Computed values

| compound | symmetry | system | method | result |
|---|---|---|---|---|
| AuMo6Se6 | C2/m | - | r2SCAN+rVV10 | ρλ product along the least favorable axis 199 ×10⁻¹⁶ Ω m² |
| LiFeO₃ | R3̄ | - | r2SCAN | formation energy per atom -1.6 eV atom⁻¹ |
| Ca₂AuN | R3̄m | - | r2SCAN | lattice parameter along the a axis 3.643 Å; lattice parameter c 21.17 Å; mass per unit volume 5.960 g/cm³; average nearest-neighbor distance ⟨dNN⟩ 2.608 Å |
| NaAlSnTeSe₃ | P1 | at a pressure of 6 GPa | PBEsol | lowest ω_opt(Γ) (< 0 if imaginary) 48.27 1/cm; mean high-frequency relative permittivity 10.04; direction-averaged n(0) 3.169 |